At the optB88-vdW level, NaSrGaF6 (P312) shows a conventional cell volume (9 atoms) of 134.0 Å³.
At the DFT (LDA) level, copper scandium oxide (P4/mmm, no. 123) shows a conventional cell volume of 39.52 Å³ and a number of atoms in the cell of 4.
According to DFT-PBEsol, Y$_3$Cu$_4$Si$_3$Ge (Imm2, no. 44) has a conventional cell volume of 362.6 Å³ and a number of atoms in the cell of 22.
At the DFT-r2SCAN level, CuSnBi (P-43m, no. 215) shows a conventional cell volume (Z = 4) of 291.5 Å³ and a volume per atom of 24.29 Å³.
According to HISS, stannite Cu$_2$HgSiTe$_4$ (I-42m, no. 121) has a conventional cell volume of 445.7 Å³, a number of formula units Z of 2 and a volume per atom of 27.86 Å³.
According to PET-MAD-S 1.6 (machine-learned potential), PbSi$_4$C$_5$ (R3m, no. 160) has a conventional cell volume (hexagonal axes) of 355.6 Å³ and a number of formula units Z of 3.
At the DFT (LDA) level, Cu$_2$ZnSiS$_3$Te (Cm, no. 8) shows a conventional cell volume (16 atoms) of 303.5 Å³ and a volume per atom of 18.97 Å³.
According to DFT-r2SCAN, Zr$_4$Zn$_6$Al$_3$Sn$_3$ (Fmmm, no. 69) has a conventional cell volume of 1143 Å³, a number of atoms in the cell of 64 and a volume per atom of 17.86 Å³.